First-principles data

Task: estimate the r²SCAN+U result for FeAuO3 in C2/m, #12 (remark: has imaginary modes).
Answer: min. phonon freq. (imag. as negative) -62 cm⁻¹ and highest phonon frequency ω_max 747 cm⁻¹

Q: What does r2SCAN give for pyrochlore Sn2Ta2O7 (remark: has imaginary modes)?
A: The min. phonon freq. (imag. as negative) is -268 cm⁻¹ and the highest phonon frequency ω_max is 864 cm⁻¹.

Q: What does r2SCAN give for rock-salt PrN in Fm-3m (remark: has imaginary modes)?
A: The min. phonon freq. (imag. as negative) is -142 cm⁻¹.

Task: estimate the r2SCAN result for Sr2Zn3F10 in C2/m, #12 (remark: has imaginary modes).
Answer: min. phonon freq. (imag. as negative) -110 cm⁻¹, highest phonon frequency ω_max 536 cm⁻¹ and frequency of the highest longitudinal optical (LO) mode at the Γ point 536 cm⁻¹

Q: What does r²SCAN+rVV10 give for Y2HfS5 in Cmcm, #63 (remark: has imaginary modes)?
A: The min. phonon freq. (imag. as negative) is -39 cm⁻¹, the highest phonon frequency ω_max is 430 cm⁻¹ and the frequency of the highest longitudinal optical (LO) mode at the Γ point is 430 cm⁻¹.

Q: What does r²SCAN+rVV10 give for BiAuS2 in R-3m, #166 (remark: has imaginary modes)?
A: The min. phonon freq. (imag. as negative) is -11 cm⁻¹ and the highest phonon frequency ω_max is 398 cm⁻¹.

Task: estimate the r²SCAN+rVV10 result for W2MoSe2S4 in P3m1, #156 (remark: has imaginary modes).
Answer: min. phonon freq. (imag. as negative) -10 cm⁻¹ and highest phonon frequency ω_max 435 cm⁻¹

Task: estimate the r2SCAN result for Rh5Ge3 in Pbam (remark: has imaginary modes).
Answer: min. phonon freq. (imag. as negative) -32 cm⁻¹ and highest phonon frequency ω_max 292 cm⁻¹